Computed values

r²SCAN run on Mg2Si2AsP3 (space group C2) finished: mean on-site interatomic force constant (IFC) for Mg = 99 N/m, mean on-site interatomic force constant (IFC) for Si = 233 N/m, mean on-site interatomic force constant (IFC) for As = 173 N/m, mean on-site interatomic force constant (IFC) for P = 186 N/m